DFT results

ScAlCO (R-3m); rev-vdW-DF2; volume of the unit cell (hexagonal axes) 281.0 Å³; number of atoms in the cell 24
Ni6PtFe (Cmcm, orthorhombic); PBE; volume of the unit cell (Z = 4) 374.5 Å³
Ti4Cr3 (I4/mmm, tetragonal); r2SCAN; volume of the unit cell (14 atoms) 202.1 Å³
Ni5Co2Fe5 (C2/m, monoclinic); PET-OMat-S (machine-learned potential); volume of the unit cell 268.3 Å³; number of formula units Z 2
Zn3Hg2S5 (R3m, rhombohedral); PET-OMAD-S (machine-learned potential); volume of the unit cell (hexagonal axes) 644.8 Å³; number of formula units Z 3
SnGeSi2O8 (P1, triclinic); PBEsol; volume of the unit cell 195.8 Å³; number of formula units Z 1
NiPd4Co5 (P3m1, trigonal); PET-OMat-S (machine-learned potential); volume of the unit cell (Z = 1) 128.7 Å³; volume per atom 12.87 Å³
NaH2I (P2_1/m, monoclinic); rVV10; volume of the unit cell (Z = 2) 186.6 Å³; volume per atom 23.32 Å³
CoBaS2O8 (C2/m, monoclinic); PBEsol; volume of the unit cell (Z = 2) 329.8 Å³
Sc2Zr3Sn3B (P63/mcm); r2SCAN; volume of the unit cell (Z = 2) 369.5 Å³
Cd3HgTe4 (P-43m, cubic); r2SCAN+rVV10; volume of the unit cell 277.4 Å³; number of formula units Z 1
BiDyTe (P4/nmm, tetragonal); r2SCAN+rVV10; volume of the unit cell (Z = 2) 175.2 Å³
LiBaCoH6 (F-43m); PBEsol; volume of the unit cell (Z = 4) 403.4 Å³; volume per atom 11.20 Å³
AlGaIn2P4 (Cm, monoclinic); PBEsol; volume of the unit cell (16 atoms) 362.7 Å³
HfV5CN5 (P3m1); MACE-MPA-0 (machine-learned potential); volume of the unit cell 115.3 Å³; number of formula units Z 1
Al2GaIn2N5 (R3m, rhombohedral); PBEsol; volume of the unit cell (hexagonal axes) 377.8 Å³; number of formula units Z 3